Calculated properties

According to PBEsol, LuPt5 (space group P6/mmm) has a unit-cell volume of 105.2 Å³ and a number of formula units Z of 1. At the MACE-MPA-0 (machine-learned potential) level, ZnSc2S4 (space group Fd-3m) shows a unit-cell volume (56 atoms) of 1174 Å³. According to PET-MAD-S 1.6 (machine-learned potential), Ca4Cu2SbAsBi2 (space group Cm) has a unit-cell volume (20 atoms) of 530.9 Å³ and a volume per atom of 26.54 Å³. According to r²SCAN, Sr4Al6O12Te (space group I-43m) has a unit-cell volume of 828.9 Å³ and a number of formula units Z of 2. According to PET-OMAD-S (machine-learned potential), InAsO4 (space group I41/a) has a unit-cell volume of 265.1 Å³ and a number of atoms in the cell of 24. According to r²SCAN, zincblende AlN has a unit-cell volume of 83.44 Å³, a number of atoms in the cell of 8 and a volume per atom of 10.43 Å³. According to r²SCAN, NaCoN (space group P42/mmc) has a unit-cell volume (6 atoms) of 90.18 Å³ and a volume per atom of 15.03 Å³. According to PET-OMat-S (machine-learned potential), MgO (space group F-43m) has a unit-cell volume of 98.30 Å³ and a number of atoms in the cell of 8. According to PBE, MnCrGa2 (space group Fm-3m) has a unit-cell volume of 215.9 Å³ and a number of formula units Z of 4. At the GFN1-xTB (tight binding) level, ZrTiSe2S2 (space group Cmmm) (remark: doubtful: it relaxed to a cell whose proportions differ from the given one's by over 8%) shows a unit-cell volume (12 atoms) of 259.9 Å³ and a volume per atom of 21.65 Å³. At the PBEsol level, Hf5ZrS3 (space group R3) shows a unit-cell volume (hexagonal axes, 27 atoms) of 511.2 Å³ and a volume per atom of 18.93 Å³. At the rVV10 level, Ta2RhTe6 (space group C2/m) shows a unit-cell volume (18 atoms) of 498.2 Å³. At the r²SCAN level, LaZnAl (space group Pnma) shows a unit-cell volume of 275.8 Å³, a number of atoms in the cell of 12 and a volume per atom of 22.98 Å³. According to PBEsol, HfCoNiSi2 (space group P4/nmm) has a unit-cell volume (10 atoms) of 130.9 Å³. According to HSE12, SrPd2SiAs (space group I4mm) has a unit-cell volume (Z = 2) of 188.5 Å³. According to r²SCAN, SrMgAg4Sn2 (space group R-3m) has a unit-cell volume (hexagonal axes) of 538.5 Å³ and a number of formula units Z of 3. At the r2SCAN+rVV10 level, Ag2MnSbSe4 (space group Pmn21) shows a unit-cell volume of 431.4 Å³, a number of formula units Z of 2 and a volume per atom of 26.96 Å³. At the PET-OMAD-S (machine-learned potential) level, Pb5Se4Te (space group C2/m) shows a unit-cell volume of 587.9 Å³, a number of formula units Z of 2 and a volume per atom of 29.40 Å³. At the optB88-vdW level, In3AlN4 (space group R3m) shows a unit-cell volume (hexagonal axes) of 355.9 Å³, a number of formula units Z of 3 and a volume per atom of 14.83 Å³. At the r²SCAN level, TiCoB3 (space group Cmcm) shows a unit-cell volume of 163.2 Å³ and a number of atoms in the cell of 20. According to SCAN+rVV10, BaSrAu4O4 (space group I-4m2) has a unit-cell volume (20 atoms) of 360.9 Å³ and a volume per atom of 18.04 Å³. According to r2SCAN+rVV10, B2O3 (space group R-3) has a unit-cell volume (hexagonal axes, Z = 6) of 306.0 Å³ and a volume per atom of 10.20 Å³. According to AM05, Y2C electride has a unit-cell volume (hexagonal axes, 9 atoms) of 201.1 Å³. According to CHGNet 0.3.0 (machine-learned potential), CaSrFeBiO6 (space group F-43m) (remark: not the ground state) has a unit-cell volume of 546.2 Å³ and a number of formula units Z of 4. At the r²SCAN level, TiNbC (space group I41md) shows a unit-cell volume (24 atoms) of 326.8 Å³. At the BLYP level, HfNi2Si2 (space group I4/mmm) shows a unit-cell volume of 142.8 Å³ and a number of formula units Z of 2. At the PBEsol level, CoCu5 (space group Cmmm) shows a unit-cell volume of 134.0 Å³ and a number of atoms in the cell of 12. According to r²SCAN, Pb6Zr15N10 (space group P-3m1) has a unit-cell volume (31 atoms) of 515.2 Å³. According to HSE06, PbMgSnSe3 (space group Imm2) has a unit-cell volume of 310.9 Å³ and a number of formula units Z of 2. At the HSE06 level, RuRhPt2Al4 (space group P4mm) shows a unit-cell volume of 109.5 Å³ and a number of atoms in the cell of 8. At the rMS-RPBEl level, Lu2Pt2In (space group P4/mbm) shows a unit-cell volume of 208.3 Å³ and a number of atoms in the cell of 10. According to HSE06, GaAl4N5 (space group Immm) has a unit-cell volume (20 atoms) of 168.6 Å³.